Calculated properties

formula & symmetry & case & method & result \\
\hline
HfTe$_{2}$Se & P2$_{1}$/m, No. 11 & - & r²SCAN+rVV10 & density of states within about 0.4 eV of the Fermi energy 0.228 states/eV per atom \\
Au$_{3}$Cr & P6$_{3}$/mmc, No. 194 & spins up-up-down-down & rMS-RPBEl & density of states within about 0.4 eV of the Fermi energy 0.438 states/eV per atom; maximum local spin moment 3.799 μB; energy relative to the ferromagnetically initialized state -81.59 meV per Cr atom \\
VW$_{3}$S$_{7}$Se & Pm, No. 6 & neutral S vacancy (site 3 of 7), 24-atom cell & r2SCAN meta-GGA & density of states within about 0.4 eV of the Fermi energy 0.210 states/eV per atom; spin polarization ratio near the Fermi energy -16.00 %; net spin magnetisation per cell 1.529 μB; maximum local spin moment 0.900 μB \\
BaRh2GeAs & Fmm2 & - & mBEEF & density of states within about 0.4 eV of the Fermi energy 0.442 states/eV per atom \\
GaInNb$_{4}$B$_{2}$ & P$\bar{6}$m2, No. 187 & substitutional Zn impurity at the Ga site, 1 in 4 & r²SCAN+SOC & density of states within about 0.4 eV of the Fermi energy 0.312 states/eV per atom \\
Zr$_{4}$TeSe & C2/m, No. 12 & - & HSE06 hybrid DFT & density of states within about 0.4 eV of the Fermi energy 0.416 states/eV per atom \\
TaTiSi & P4/nmm, No. 129 & - & r²SCAN+SOC & density of states within about 0.4 eV of the Fermi energy 0.537 states/eV per atom \\
Co$_{6}$Ti$_{4}$ScLu & I4/mmm, No. 139 & at 7.5 GPa & r2SCAN meta-GGA & density of states within about 0.4 eV of the Fermi energy 0.445 states/eV per atom; spin polarization ratio near the Fermi energy 62.82 %; maximum local spin moment 1.236 μB \\
Sn$_{3}$Ge$_{5}$C$_{2}$ & Imm2, No. 44 & substitutional Sb impurity at the Ge site (next to 2 Ge and 2 Sn), 1 in 25 & optPBE-vdW & density of states within about 0.4 eV of the Fermi energy 0.205 states/eV per atom \\
GeTe$_{2}$ (germanium ditelluride) & P$\bar{3}$m1, No. 164 & - & SCAN+rVV10 & density of states within about 0.4 eV of the Fermi energy 0.530 states/eV per atom \\
Co$_{5}$Nb & Cmmm, No. 65 & spins ferromagnetic & DFT (PBEsol) & density of states within about 0.4 eV of the Fermi energy 1.166 states/eV per atom; spin polarization ratio near the Fermi energy -32.80 %; maximum local spin moment 1.188 μB \\
SnAgLu & P$\bar{6}$2m, No. 189 & - & optB86b-vdW & density of states within about 0.4 eV of the Fermi energy 0.201 states/eV per atom \\